Computed values

Task: estimate the r²SCAN+rVV10 result for DyLuCu$_2$O$_4$(001) in P2/m, no. 10 (remark: 4f levels left out).
Answer: E$_{vac}$ − E$_{CBM}$ (semilocal DFT) 2.09 eV and surface IE (semilocal DFT) 4.85 eV